With r2SCAN with independent particles and HSE06's gap, at long wavelengths, we obtain for CaGeO3 wollastonite (P-1, #2) (gap: HSE06, wavelength: 589, thickness: 500) a zero-frequency IPA refractive index n(0) of 1.69 and an IPA birefringence Δn(0) in the static limit of 0.043.
With r2SCAN with independent particles and HSE06's gap, at long wavelengths, we obtain for Ba2N8Si5 (Pmn2_1, #31) (gap: HSE06, wavelength: 589, thickness: 500) a zero-frequency IPA refractive index n(0) of 2.09 and an IPA birefringence Δn(0) in the static limit of 0.015.